Cs2MnAuSe4 (Amm2) by r²SCAN+rVV10 shifted to the HSE06 gap => calculated excess of the optical onset over the energy gap 0.55 eV, optical absorption edge at 10 μm⁻¹ (direct transitions only) 2.58 eV, absorption coefficient at 589 nm from direct transitions 0.21 per μm, photovoltaic efficiency limit of a 0.5 μm film from direct optical transitions 14.0 %
monoclinic K2Li2PuS4 (C2/m, #12) by r²SCAN shifted to the HSE06 gap => calculated excess of the optical onset over the energy gap 0.02 eV, optical absorption edge at 10 μm⁻¹ (direct transitions only) 2.81 eV, absorption coefficient at 589 nm from direct transitions 1.4 per μm, photovoltaic efficiency limit of a 0.5 μm film from direct optical transitions 18.5 %
orthorhombic MoF5 (Pbcm, #57) by r²SCAN+U+rVV10 shifted to the HSE06 gap => calculated excess of the optical onset over the energy gap 0.44 eV, optical absorption edge at 10 μm⁻¹ (direct transitions only) 3.99 eV, absorption coefficient at 589 nm from direct transitions 0.00 per μm, photovoltaic efficiency limit of a 0.5 μm film from direct optical transitions 2.8 %
triclinic KHg2RuBr8 (P-1, #2) by r²SCAN+rVV10 shifted to the HSE06 gap => calculated excess of the optical onset over the energy gap 0.08 eV, optical absorption edge at 10 μm⁻¹ (direct transitions only) 3.32 eV, absorption coefficient at 589 nm from direct transitions 1.8 per μm, photovoltaic efficiency limit of a 0.5 μm film from direct optical transitions 15.0 %